We ran r2SCAN on Zr3TaC4 (Cmmm) and found that its rms displacement at 298 K (C, a) is 0.059 Å, its rms displacement at 298 K (C, b) is 0.059 Å and its rms displacement at 298 K (C, c) is 0.059 Å.
We ran r2SCAN+U on Li2CoCl4 (P2/m) and found that its rms displacement at 298 K (Cl, a) is 0.120 Å, its rms displacement at 298 K (Cl, b) is 0.115 Å and its rms displacement at 298 K (Cl, c) is 0.119 Å.
When Bi2MgHfO6 (No. 146) is calculated with r2SCAN, the rms displacement at 298 K (Bi, c) is 0.081 Å, the rms displacement at 298 K (Bi, perpendicular to c) is 0.092 Å, the rms displacement at 298 K (Mg, c) is 0.085 Å, the rms displacement at 298 K (Mg, perpendicular to c) is 0.080 Å, the rms displacement at 298 K (Hf, c) is 0.075 Å and the rms displacement at 298 K (Hf, perpendicular to c) is 0.073 Å.
When ZnGaAlSe4 (No. 82) is calculated with r2SCAN, the rms displacement at 298 K (Zn, c) is 0.107 Å, the rms displacement at 298 K (Zn, perpendicular to c) is 0.115 Å, the rms displacement at 298 K (Ga, c) is 0.102 Å, the rms displacement at 298 K (Ga, perpendicular to c) is 0.097 Å, the rms displacement at 298 K (Al, c) is 0.102 Å and the rms displacement at 298 K (Al, perpendicular to c) is 0.095 Å.